Calculated properties

[PBE] SiH2 (space group No. 63): total magnetization = 0.00 μB per formula unit
[r2SCAN+rVV10] CdCu2GeTe3Se (space group No. 8): total magnetization = 0.00 μB per formula unit
[r2SCAN] Ga2ZnCoBa (space group No. 123): total magnetic moment per formula unit = 0.86 μB
[r2SCAN] A15 Mo3Si: net moment = 0.00 μB/formula unit
[r2SCAN+rVV10] MgCaSrAs2 (space group No. 36): total spin moment = 0.00 μB per formula unit
[r2SCAN] PbPd6Ca (space group No. 123): magnetic moment = 0.00 μB/formula unit
[PBE] AlNi2Ba2 (space group No. 43): net moment per formula unit = 0.00 μB
[PBEsol] Ni2Co5Fe (space group No. 139): magnetic moment = 11.94 μB/formula unit
[r2SCAN+rVV10] CrMn3RbO8 (space group No. 164): total magnetization per formula unit = 0.00 μ_B
[r2SCAN+rVV10] RuTiTeO7 (space group No. 4): total magnetic moment = 0.00 μB per formula unit
[r2SCAN] BiPtSrCs3 (space group No. 31): total magnetization = 0.00 μB per formula unit
[r2SCAN] AlTlCs2F6 (space group No. 225): magnetic moment per formula unit = 0.00 μB
[PBE] VZrAs (space group No. 62): total magnetization per formula unit = 0.00 μ_B
[r2SCAN0] TcSn8Hf7F48 (space group No. 225) (remark: the magnetic order is undecided): net magnetic moment = 3.00 μB per formula unit
[r2SCAN+rVV10] GaFeK2Te4 (space group No. 121): magnetic moment per formula unit = 0.00 μB
[r2SCAN+rVV10] Ca2BeN2 (space group I4/mmm): net magnetic moment = 0.00 μB/formula unit